DFT results

compound & symmetry & theory & unit cell volume (hexagonal axes, Z = 3) [Å³] \\
\hline
CoFe$_{6}$Ge & R-3m & r²SCAN & 283.7 \\